DFT results

According to HSEsol, Ti2MnPt2CuIn2 in P-4m2 (remark: doubtful: the cell isn't fully relaxed) has a unit cell volume (Z = 1) of 126.6 Å³ and a volume per atom of 15.83 Å³. At the PET-OMat-S (machine-learned potential) level, Ba3NiO4 in R-3c shows a unit cell volume (hexagonal axes, 48 atoms) of 922.3 Å³. At the PBE+U level, BaMgZrTiO6 in F-43m shows a unit cell volume of 537.8 Å³ and a number of atoms in the cell of 40. At the SevenNet-l3i5+D3(BJ) (machine-learned potential) level, TaOBr2I in C2/m shows a unit cell volume (20 atoms) of 546.0 Å³. According to PET-OMat-S (machine-learned potential), CaAuB in P-6m2 has a unit cell volume (Z = 1) of 54.77 Å³. At the r2SCAN meta-GGA level, SnSi2Ge3 in Cc shows a unit cell volume (24 atoms) of 562.7 Å³ and a volume per atom of 23.45 Å³. At the HSE06 hybrid DFT level, BaPb5O6 in C2/m shows a unit cell volume of 462.1 Å³ and a number of atoms in the cell of 24. At the r2SCAN+rVV10 level, CsCuHg2Se3 in Ama2 shows a unit cell volume of 794.4 Å³, a number of atoms in the cell of 28 and a volume per atom of 28.37 Å³.